First-principles data

Q: What does r²SCAN+rVV10 with HSE06 band edges give for a S monovacancy (V<sub>S</sub>) in orthorhombic RbKS (Pnma) (in the growth limit that most favours this defect) (remark: further charges may be stable)?
A: The formation energy with Fermi level at valence band top (charge +2) is -2.86 eV, the formation energy with Fermi level at valence band top (charge +1) is -1.73 eV and the formation energy with Fermi level at valence band top (charge 0) is 0.87 eV.

Q: What does r2SCAN meta-GGA give for tetragonal Zn<sub>2</sub>GeSiAs<sub>4</sub> (I-4)?
A: The rms displacement along one axis at 298 K (Zn) is 0.103 Å, the rms displacement along one axis at 298 K (Ge) is 0.085 Å, the rms displacement along one axis at 298 K (Si) is 0.084 Å and the rms displacement along one axis at 298 K (As) is 0.086 Å.

Q: What does r2SCAN meta-GGA give for monoclinic Ca<sub>3</sub>Au<sub>8</sub>Sb<sub>3</sub> (C2/m)?
A: The resistivity times mean free path along worst axis is 45.7 ×10⁻¹⁶ Ω m².

Task: estimate the r²SCAN+rVV10 result for Pnma LaGaO3(110) on P-31m BaSb2O6(11-20).
Answer: work of separation 1.86 J/m², shortest distance across 1.83 Å and interface dipole -0.97 eV

Task: estimate the HSE06 hybrid DFT result for hexagonal KAgClF (P6<sub>3</sub>mc).
Answer: calculated band gap 3.55 eV

Task: estimate the HSE06 hybrid DFT result for C substituting for B (C<sub>B</sub>) in h-BN (remark: shallow levels aren't counted).
Answer: highest stable charge 1 e and lowest stable charge -1 e

Task: estimate the r2SCAN meta-GGA result for the (110) surface of monoclinic Th<sub>5</sub>Rh<sub>2</sub> (C2/c).
Answer: surface energy 1.29 J/m2

Q: What does r²SCAN+rVV10 give for triclinic USnBr<sub>6</sub> (P-1)?
A: The net magnetic moment is 0.00 μB/atom.

Q: What does r²SCAN+U give for a random solid solution of V<sub>0.75</sub>Ge<sub>0.25</sub>O<sub>2</sub> (Pmma)?
A: The volume is 9.7 Å³/atom.

Task: estimate the r2SCAN meta-GGA result for Al4SiO8 (C2/m) (at 600 K).
Answer: median speed (heat carriers along the worst direction) 3.7 km/s and median lifetime (heat carriers along the worst direction) 4.3 ps

Task: estimate the r²SCAN with HSE06 band edges result for Sn substituting for In (Sn<sub>In</sub>) in monoclinic ordered In<sub>1.75</sub>Ga<sub>0.25</sub>O<sub>3</sub> (C2/c) (site 4e, (x, y, z) = (0, 0.71, 0.25), μ limit with the lowest defect E<sub>form</sub>) (remark: Its formation energy is below zero at every Fermi level, so either the crystal takes up this defect in bulk, or a competing phase that would limit it isn't listed).
Answer: formation energy with Fermi level at valence band top (charge +1) -2.99 eV and formation energy with Fermi level at valence band top (charge 0) -0.36 eV

Q: What does r2SCAN meta-GGA give for hexagonal Y<sub>3</sub>O (P6<sub>3</sub>22)?
A: The mean Bader charge (Y) is 0.52 e and the mean Bader charge (O) is -1.57 e.

Task: estimate the PET-OMAD-S (machine-learned potential) result for Pt substituting for Ir (Pt<sub>Ir</sub>) in rhombohedral IrPd<sub>3</sub>Al<sub>4</sub> (R3) (on 1 of 4 sublattice sites).
Answer: substitution energy -0.56 eV

Q: What does r2SCAN meta-GGA give for monoclinic YAg<sub>3</sub>F<sub>7</sub> (Cm) (remark: has imaginary modes)?
A: The most imaginary phonon frequency is -68 cm-1.

Task: estimate the r2SCAN meta-GGA result for cubic RhAl<sub>7</sub> (Fm-3m).
Answer: formation energy -0.25 eV/atom

Q: What does r2SCAN meta-GGA give for a F–vacancy defect pair (F<sub>O</sub>–V<sub>Zr</sub>) in monoclinic ZrO<sub>2</sub> (remark: the host may rearrange around F_O–v_Zr(+1); F_O–v_Zr can rearrange into a lower defect; the host may rearrange around v_Zr(0); v_Zr can rearrange into a lower defect)?
A: The binding energy (positive if they attract) (F_O(+1) + v_Zr(0) → F_O–v_Zr(+1)) is 0.41 eV.